Computed values

* ScZn3GaO6 in R3m: PBE0 cell volume V (hexagonal axes) 380.5 Å³, number of atoms in the cell 33, volume per atom 11.53 Å³
* TaAs in I4₁md: PBE cell volume V 141.1 Å³, number of atoms in the cell 8